DFT results

With TASK, we obtain for CdZnSiTe2Se2 in No. 5 a calculated offset of the lowest direct gap above the band gap from the TASK meta-GGA of 0.00 eV.
With TASK, we obtain for Na3InS3 in No. 15 a calculated offset of the lowest direct gap above the band gap from the TASK meta-GGA of 0.00 eV.